Calculated properties

According to r2SCAN, Ba2MgZn3Al4 (P-4m2) has a colour CIELAB (L*) of 80, a colour CIELAB (a*) of 2, a colour CIELAB (b*) of 2 and a colour CIELAB (C*) of 3.
At the r2SCAN level, ScHfTaO6 (P4_2nm) shows a rms displacement along one axis at 0 K (Sc) of 0.041 Å, a rms displacement along one axis at 0 K (Hf) of 0.029 Å, a rms displacement along one axis at 0 K (Ta) of 0.027 Å and a rms displacement along one axis at 0 K (O) of 0.054 Å.